First-principles data

wurtzite zinc telluride / r2SCAN+D3(BJ) / conventional cell volume (Z = 2) 111.2 Å³
rutile-type iron difluoride / MACE-MPA-0 (machine-learned potential) / conventional cell volume 77.68 Å³ / number of atoms in the cell 6